Calculated properties

We ran r2SCAN on a neutral La vacancy defect in hexagonal La2O2S (lanthanum-rich environment) and found that its formation energy before geometry optimization is 14.07 eV and its total magnetic moment change ΔM is 1 μB.
When a neutral Ba vacancy defect in Ba3InB3O9 (space group R-3) (barium-rich environment) is calculated with r2SCAN, the formation energy before geometry optimization is 10.41 eV and the total magnetic moment change ΔM is 2 μB.